First-principles data

compound & symmetry & system & theory & remark & result \\
\hline
Y4GeSi3O14 & Pm, monoclinic & temperature: 300 & r2SCAN & - & lattice thermal conductivity along c at 300 K by the Boltzmann equation in r2SCAN 6.84 W/(m K) \\
magnesium zinc oxide MgZn3O4 & Pmn21, orthorhombic & Li-on-Zn substitution, 4b site (0.25, 0.33, 0.5) & r2SCAN with HSE06 band edges & further charges may be stable & transition level above valence band (0/-1) 0.81 eV; transition level below conduction band (0/-1) 2.40 eV \\
Al2Ge2O7 & C2/c, monoclinic & O vacancy, Wyckoff 4e, x = 0, y = 0.67, z = 0.25 & r2SCAN with HSE06 band edges & - & transition level above valence band (+2/0) 2.25 eV; transition level below conduction band (+2/0) 3.37 eV; transition level above valence band (0/-1) 5.09 eV; transition level below conduction band (0/-1) 0.53 eV \\
Ge5S18 & P2, monoclinic & carriers: holes & HSE06 & - & hole mass in HSE06, in the lightest direction 0.70 mₑ; assured density-of-states mass of the holes in HSE06 2.69 mₑ; complexity factor of the holes in HSE06 9.0; assured complexity factor of the holes in HSE06 4.1; least vertical distance from the holes' band to the next, near its edge, in HSE06 0.11 eV \\
Ba2IrO6 & Fm-3m & - & r2SCAN & - & elastic constant (C11) 88.1 GPa; elastic constant (C12) 51.8 GPa; elastic constant (C44) 28.0 GPa \\
CeNI & P4/nmm, tetragonal & - & r2SCAN+D3(BJ) & - & formation energy -1.9 eV per atom \\
RaFeO2Br & Cmcm, orthorhombic & - & r2SCAN+U & - & distance to the next valence band of its spin 0.53 eV \\
Al2S2IBr & Cm, monoclinic & - & r2SCAN+D3(BJ) & doubtful & hole mass (harmonic mean over directions) 0.742 m_e \\
Ru-Ag compound RuAg4 & R-3m, rhombohedral & - & PBEsol & - & lowest optical phonon at the zone centre (negative if imaginary) 44.98 cm⁻¹ \\
Cr4SnGeC2 & P-6m2, hexagonal & - & r2SCAN & - & electrons per atom (filled shells, Cr 3d) 5.0; band centre from the Fermi level (filled shells, Cr 3d) -2.70 eV; electrons per atom (filled shells, Sn 5s) 1.4; band centre from the Fermi level (filled shells, Sn 5s) -7.84 eV; electrons per atom (filled shells, Sn 5p) 2.8; band centre from the Fermi level (filled shells, Sn 5p) -3.97 eV \\
cesium thallium indium chloride Cs3Tl2InCl6 & C2/m, monoclinic & - & r2SCAN+rVV10 shifted to the HSE06 gap & - & refractive index at 589 nm (perpendicular to the ab plane) 1.86; refractive index at 589 nm (along b) 1.87; refractive index at 589 nm (along a) 1.87 \\
bixbyite Sc2O3 & - & B-on-O substitution & r2SCAN with HSE06 band edges & - & unpaired electrons (charge +3) 0.00; unpaired electrons (charge +2) 1; unpaired electrons (charge +1) 0.00; unpaired electrons (charge 0) 1; unpaired electrons (charge -1) 0.00; unpaired electrons (charge -3) 0.00 \\